Computed values

* Sc3Co2Si3 in Cmcm, (010) surface plane: DFT-r2SCAN (remark: on (010), C next to Sc, H to Co and Sc) kinetic barrier to dissociation of surface-bound CH4 with the r2SCAN meta-GGA 1.06 eV, dissociative adsorption barrier of gas-phase CH4 (r2SCAN) 0.848 eV, r2SCAN energy of CH4 fragments coadsorbed on neighboring sites 0.46 eV, DFT-r2SCAN transition-state energy for bond cleavage in CH4 0.85 eV